DFT results

Calculations on Al4GaNPAs3 (#8) with GGA-PBEsol yield a conventional cell volume of 388.2 Å³ and a number of atoms in the cell of 20.
Calculations on ordered ZnSe0.25S0.75 (#160) with r²SCAN yield a conventional cell volume (hexagonal axes, 24 atoms) of 487.9 Å³.
With r2SCAN+rVV10, we obtain for SnP2N4 (Cm) a conventional cell volume (Z = 2) of 174.2 Å³.
Calculations on KAgBi2O4 (#12) with r2SCAN+rVV10 yield a conventional cell volume (Z = 2) of 301.6 Å³.
With PET-OMAD-S (machine-learned potential), we obtain for TaTi3Si4 (#47) a conventional cell volume of 116.5 Å³ and a number of formula units Z of 1.
Calculations on ordered Ga0.4Al0.6As (#119) with MACE-MPA-0 (machine-learned potential) yield a conventional cell volume (20 atoms) of 470.4 Å³.
Calculations on HfPd2P2 (P-3m1) with SevenNet-0 (machine-learned potential) yield a conventional cell volume of 82.78 Å³ and a number of atoms in the cell of 5.
Calculations on TaAu (#67) with GGA-PBEsol yield a conventional cell volume (8 atoms) of 137.7 Å³.
Calculations on CoSnSi (P21/m) with HSE yield a conventional cell volume of 91.89 Å³ and a number of formula units Z of 2.
With r2SCAN+rVV10, we obtain for C2H7NO2S (#14) a conventional cell volume of 464.9 Å³ and a number of formula units Z of 4.
Calculations on CaHf2Ir2 (#139) with optB88-vdW yield a conventional cell volume (10 atoms) of 220.8 Å³.
Calculations on ordered Cs0.5Rb1.5NiO2 (#38) with HSE yield a conventional cell volume of 484.1 Å³ and a number of atoms in the cell of 20.